MgSnN2 (I-42d) (at a temperature of 600 K) was studied in r²SCAN, where its κL along a equals 21 W/(m·K), its b-direction phonon thermal conductivity kph equals 21 W/(m·K) and its phonon thermal conductivity parallel to c equals 26 W/(m·K).
Within r²SCAN, Ru (at a temperature of 600 K) (remark: metallic, and in good metals electrons carry most of the heat; the lattice part leaves out scattering by electrons, so may be too high) is found to have a κL along a of 25 W/(m·K), a b-direction phonon thermal conductivity kph of 25 W/(m·K) and a phonon thermal conductivity parallel to c of 41 W/(m·K).
LiScP2O7 (P2_1) (at a temperature of 300 K) was studied in r²SCAN, where its κL along a equals 3.5 W/(m·K), its b-direction phonon thermal conductivity kph equals 3.4 W/(m·K) and its phonon thermal conductivity parallel to c equals 3.5 W/(m·K).
Within r2SCAN+rVV10, RbBa4Sb3O (I4/mcm) (at a temperature of 600 K) is found to have a lattice contribution to the thermal conductivity of 0.59 W/(m·K), a phonon thermal conductivity of the isotopically pure crystal of 0.59 W/(m·K), a lattice thermal conductivity κL for 100 nm grains of 0.51 W/(m·K), a lattice thermal diffusivity αL of 0.52 mm²/s, an isochoric heat capacity Cv of 1.12 MJ/(m³ K) and a heat-capacity-weighted phonon–phonon linewidth in per cent of frequency of 4.4.
Within r²SCAN, Ce3CuGeS7 (P6_3) (at a temperature of 600 K) is found to have a κL along a of 1.1 W/(m·K), a b-direction phonon thermal conductivity kph of 1.1 W/(m·K) and a phonon thermal conductivity parallel to c of 1.4 W/(m·K).
Within r2SCAN+rVV10, Cu2Al2Te3Se (C2) (at a temperature of 600 K) is found to have a κL along a of 3.8 W/(m·K), a b-direction phonon thermal conductivity kph of 3.5 W/(m·K) and a phonon thermal conductivity parallel to c of 3.7 W/(m·K).
Within r²SCAN, CaTi4O9 (P4/n) (at a temperature of 600 K) is found to have a κL along a of 3.6 W/(m·K), a b-direction phonon thermal conductivity kph of 3.6 W/(m·K) and a phonon thermal conductivity parallel to c of 2.4 W/(m·K).
In7GeIrO8 (F-43m) (at a temperature of 600 K) was studied in r²SCAN, where its lattice contribution to the thermal conductivity equals 2.7 W/(m·K), its phonon thermal conductivity of the isotopically pure crystal equals 2.7 W/(m·K), its lattice thermal conductivity κL for 100 nm grains equals 1.9 W/(m·K), its lattice thermal diffusivity αL equals 1.0 mm²/s, its isochoric heat capacity Cv equals 2.56 MJ/(m³ K) and its heat-capacity-weighted phonon–phonon linewidth in per cent of frequency equals 7.9.
Sr3SeO6 (P2_1/c) (at a temperature of 300 K) was studied in r²SCAN, where its κL along a equals 1.6 W/(m·K), its b-direction phonon thermal conductivity kph equals 1.6 W/(m·K) and its phonon thermal conductivity parallel to c equals 1.7 W/(m·K).
Within r2SCAN+U, Mg2CrV3O8 (R-3) (at a temperature of 300 K) is found to have a lattice contribution to the thermal conductivity of 32 W/(m·K), a phonon thermal conductivity of the isotopically pure crystal of 33 W/(m·K), a lattice thermal conductivity κL for 100 nm grains of 14 W/(m·K), a lattice thermal diffusivity αL of 11 mm²/s, an isochoric heat capacity Cv of 2.85 MJ/(m³ K) and a heat-capacity-weighted phonon–phonon linewidth in per cent of frequency of 0.73.
sigma-phase Ta2Al (at a temperature of 600 K) was studied in r²SCAN (remark: metallic, and in good metals electrons carry most of the heat; the lattice part leaves out scattering by electrons, so may be too high), where its lattice contribution to the thermal conductivity equals 9.9 W/(m·K), its phonon thermal conductivity of the isotopically pure crystal equals 9.9 W/(m·K), its lattice thermal conductivity κL for 100 nm grains equals 6.2 W/(m·K), its lattice thermal diffusivity αL equals 4.1 mm²/s, its isochoric heat capacity Cv equals 2.39 MJ/(m³ K) and its heat-capacity-weighted phonon–phonon linewidth in per cent of frequency equals 0.84.
SrAu2P4 (Fddd) (at a temperature of 600 K) was studied in r²SCAN, where its κL along a equals 1.6 W/(m·K), its b-direction phonon thermal conductivity kph equals 1.8 W/(m·K) and its phonon thermal conductivity parallel to c equals 0.40 W/(m·K).